Calculated properties

* GaBP₂ [No. 156], at 6 GPa: r2SCAN+rVV10 cell volume per atom 14.9 Å3/atom
* β-Sn, at 1.5 GPa: PBE+SOC DOS within ~0.2 eV of E_F 0.446 states/eV per atom, ⟨v_F⟩ 12.91 10⁵ m/s
* Nb₂CS MAX phase: DFT (r2SCAN) calculated bandgap energy 0.00 eV [observed: band gap = 0 eV (a metal, no gap)]
* vacancy-ordered double perovskite Tl₂ZrCl₆: r2SCAN+rVV10 cell volume per atom 27.1 Å3/atom
* B3 ZnO, at 15 GPa: GW (G0W0 from PBEsol) calculated direct band gap 2.071 eV [observed: ZnO (zinc blende, F-43m) at ambient pressure: band gap = 3.27 eV]
* IrTe₆I₃ [No. 167]: r2SCAN+rVV10 formation energy per atom -0.21 eV atom⁻¹
* KNa4Au [I4/mcm]: DFT (r2SCAN) formation energy per atom -0.11 eV atom⁻¹
* Cs2K8U5O20 [Pmmn]: r2SCAN+rVV10 cell volume per atom 18.1 Å3/atom
* KW2O6 [Fm-3m]: DFT (r2SCAN) spectral width of the transparent region above the lowest plasmon frequency 1.41 eV, photon-energy span of the hyperbolic band 0.00 eV, chroma in the L*a*b* color space 56, lightness index L* 28, color coordinate a* 54, CIE b* -14
* Hg₂AuTe₂F [No. 6]: r2SCAN+D4 density ρ 9.36 g/cm³
* LuScSe₃ [No. 148]: optB88-vdW cell volume per atom 25.8 Å3/atom
* Cs₃Ag₃F₁₃ [No. 2]: r2SCAN+rVV10 density ρ 4.71 g/cm³, signed distance to the hull of all other phases (positive above) 22 meV/atom, E_coh per atom 3.08 eV atom⁻¹